Crystal & Symmetry & Case & Functional & Remark & Solution energy referenced to the solute chemical potential at saturation [eV] & Volume change of the host lattice [Å³ per solute atom] \\
\hline
orthorhombic LaNiSn & #62 & Mg in dilute solid solution & r²SCAN & it replaces Ni & 0.75 & 14.2 \\
Al$_8$Cu$_4$Er & I4/mmm & dilute La dopant & r²SCAN & it replaces Er & 0.31 & 8.2 \\